r2SCAN gives TiZr₂Sc₃N₆ (C2/m) an elastic stiffness constant C11 of 471 GPa, an elastic stiffness constant C12 of 115 GPa, an elastic stiffness constant C13 of 122 GPa, an elastic stiffness constant C22 of 480 GPa, an elastic stiffness constant C23 of 127 GPa and an elastic stiffness constant C33 of 471 GPa.
r2SCAN gives IrLa₂Ge (P2₁/m) an elastic stiffness constant C44 of 6.6 GPa, an elastic stiffness constant C55 of 19.0 GPa, an elastic stiffness constant C66 of 25.9 GPa, an elastic stiffness constant C15 of 8.3 GPa, an elastic stiffness constant C25 of 3.6 GPa and an elastic stiffness constant C35 of 7.4 GPa.
r2SCAN gives Ag3Au4 (Immm) an elastic stiffness constant C11 of 180 GPa, an elastic stiffness constant C12 of 118 GPa, an elastic stiffness constant C13 of 95.3 GPa, an elastic stiffness constant C22 of 155 GPa, an elastic stiffness constant C23 of 119 GPa and an elastic stiffness constant C33 of 180 GPa.
r²SCAN+rVV10 and r²SCAN predicts that BaTe₃ (P4̄2₁m) has an elastic stiffness constant C11 of 47.7 GPa, an elastic stiffness constant C12 of 28.2 GPa, an elastic stiffness constant C13 of 16.5 GPa, an elastic stiffness constant C33 of 48.8 GPa, an elastic stiffness constant C44 of 24.5 GPa and an elastic stiffness constant C66 of 31.1 GPa.